DFT results

Calculations on LiV2O4 [Fd-3m] with r²SCAN yield a ΔE_f of -2.61 eV atom⁻¹.
With r²SCAN+U, we obtain for delafossite AgCrO2 [R-3m, No. 166] a volumetric mass density of 6.66 g/cm³. As measured, it has a density of 6.63 g/cm³ (delafossite type).